Within r²SCAN, monoclinic Ce2TaWN6 (P2_1/c) is found to have a distance to the convex hull of 12 meV atom⁻¹, an E_coh of 6.63 eV/atom, a DOS(EF) of 0.37 per eV per atom, a γ_band of 8.8 mJ/(mol K²), a volumetric mass density of 9.76 g cm⁻³ and an E_form (SOC) of -1.369 eV/atom.

Within r²SCAN, rhombohedral Sc3Cu2Ga7 (R-3m) is found to have a distance to the convex hull of 69 meV atom⁻¹, an E_coh of 3.76 eV/atom, a DOS(EF) of 0.31 per eV per atom, a γ_band of 8.8 mJ/(mol K²) and a volumetric mass density of 6.39 g cm⁻³.

Ca2MgIn (Cmcm) was studied in r²SCAN, where its distance to the convex hull equals 1 meV atom⁻¹, its E_coh equals 2.45 eV/atom, its DOS(EF) equals 0.55 per eV per atom, its γ_band equals 5.16 mJ/(mol K²) and its volumetric mass density equals 3.03 g cm⁻³.

Within r²SCAN, monoclinic LaScW2C3 (Cm) is found to have a distance to the convex hull of 106 meV atom⁻¹, an E_coh of 6.95 eV/atom, a DOS(EF) of 0.20 per eV per atom, a γ_band of 3.36 mJ/(mol K²), a volumetric mass density of 9.31 g cm⁻³ and an E_form (SOC) of -0.269 eV/atom.

orthorhombic Y3Ag4Si4 (Immm) was studied in r²SCAN, where its distance to the convex hull equals 45 meV atom⁻¹, its E_coh equals 4.36 eV/atom, its DOS(EF) equals 0.37 per eV per atom, its γ_band equals 9.7 mJ/(mol K²) and its volumetric mass density equals 6.17 g cm⁻³.

orthorhombic BaIrSn2 (Cmcm) was studied in r²SCAN, where its distance to the convex hull equals 0.0 meV atom⁻¹, its E_coh equals 4.53 eV/atom, its DOS(EF) equals 0.43 per eV per atom, its γ_band equals 4.08 mJ/(mol K²), its volumetric mass density equals 8.78 g cm⁻³ and its E_form (SOC) equals -0.602 eV/atom.

orthorhombic Ti6Ir5Cu (Cmmm) was studied in r²SCAN, where its distance to the convex hull equals 22 meV atom⁻¹, its E_coh equals 6.45 eV/atom, its DOS(EF) equals 0.78 per eV per atom, its γ_band equals 22.1 mJ/(mol K²), its volumetric mass density equals 12.32 g cm⁻³ and its E_form (SOC) equals -0.807 eV/atom.

Within r²SCAN, rhombohedral Sc4PdPt2 (R-3m) is found to have a distance to the convex hull of 12 meV atom⁻¹, an E_coh of 5.60 eV/atom, a DOS(EF) of 0.51 per eV per atom, a γ_band of 8.47 mJ/(mol K²), a volumetric mass density of 8.21 g cm⁻³ and an E_form (SOC) of -1.082 eV/atom.

Within r²SCAN, Zr6RuIn (R-3) is found to have a distance to the convex hull of 80 meV atom⁻¹, an E_coh of 5.60 eV/atom, a DOS(EF) of 1.04 per eV per atom, a γ_band of 19.68 mJ/(mol K²) and a volumetric mass density of 7.33 g cm⁻³.

Within r²SCAN, monoclinic FeHf4S8 (C2/m) is found to have a distance to the convex hull of 58 meV atom⁻¹, an E_coh of 5.74 eV/atom, a DOS(EF) of 0.31 per eV per atom, a γ_band of 9.5 mJ/(mol K²), a volumetric mass density of 6.45 g cm⁻³ and an E_form (SOC) of -1.604 eV/atom.

Within r2SCAN+U, triclinic Cu3Cr2O8 (P-1) is found to have a distance to the convex hull of 50 meV atom⁻¹, a DOS(EF) of 0.21 per eV per atom, a γ_band of 6.4 mJ/(mol K²) and a volumetric mass density of 4.60 g cm⁻³.

Sr2Rh3PtAs4 (P-4m2) was studied in r²SCAN, where its distance to the convex hull equals 76 meV atom⁻¹, its E_coh equals 4.54 eV/atom, its DOS(EF) equals 0.57 per eV per atom, its γ_band equals 13.4 mJ/(mol K²), its volumetric mass density equals 8.52 g cm⁻³ and its E_form (SOC) equals -0.822 eV/atom.